DFT results

According to r2SCAN+rVV10, AuInSe2 (space group P42/m) (at 300 K) has an intragrain lattice thermal conductivity along a for a grain size of 100 nm of 0.58 W/mK, a b-axis lattice thermal conductivity of a single 100 nm grain of 0.58 W/mK and a lattice thermal conductivity along the c axis within a single 100 nm grain of 1.6 W/mK. At the r2SCAN+U level, Bi₆FeP₂O₁₄F₂ (space group C2/c, #15) shows a V/N of 15 Å3/atom.